Simulation summary

[hybrid DFT (HSE06)] AgAsO3 in R-3: calculated E_g (direct) = 2.21 eV, calculated band gap including spin-orbit coupling = 2.18 eV
[DFT (r2SCAN)] orthorhombic SnCrAuS₃ in Cmcm: calculated E_g (direct) = 0.86 eV, calculated band gap including spin-orbit coupling = 0.45 eV
[r²SCAN+rVV10] triclinic C₁₃H₁₄Cl₂N₂O₂RuS in P1̄: calculated E_g (direct) = 2.20 eV
[hybrid DFT (HSE06)] orthorhombic NpDy₂N₄ in Pbam (remark: 4f levels left out): calculated E_g (direct) = 2.63 eV
[hybrid DFT (HSE06)] monoclinic WNiCa₂O₆ in C2/m: calculated E_g (direct) = 4.27 eV, calculated band gap including spin-orbit coupling = 4.17 eV
[hybrid DFT (HSE06)] RbSn16Si3Sb3 in R3m: calculated E_g (direct) = 0.58 eV
[hybrid DFT (HSE06)] trigonal AlMgPS in P3m1: calculated E_g (direct) = 3.83 eV, volumetric mass density = 2.20 g/cc, ΔE vs. competing phases = 57 meV atom⁻¹
[hybrid DFT (HSE06)] trigonal MoPaFeO₆ in P3̄1c: calculated E_g (direct) = 0.80 eV
[hybrid DFT (HSE06)] orthorhombic Er₂PoS₂ in Immm (remark: 4f levels left out): calculated E_g (direct) = 2.45 eV, calculated band gap including spin-orbit coupling = 1.77 eV, calculated direct gap E_g,dir with spin-orbit coupling included = 2.24 eV
[hybrid DFT (HSE06)] tetragonal Cu₂LiNaI₄ in I4̄2m: calculated E_g (direct) = 3.43 eV, calculated band gap including spin-orbit coupling = 3.21 eV, calculated direct gap E_g,dir with spin-orbit coupling included = 3.21 eV
[hybrid DFT (HSE06)] triclinic C₁₆H₁₄IN₃O₂ in P1: calculated E_g (direct) = 3.98 eV, calculated band gap including spin-orbit coupling = 3.93 eV, calculated direct gap E_g,dir with spin-orbit coupling included = 3.95 eV
[hybrid DFT (HSE06)] 15R-ZnS: calculated E_g (direct) = 3.43 eV; vs observed: ZnS (β, F-43m): band gap = 3.66 eV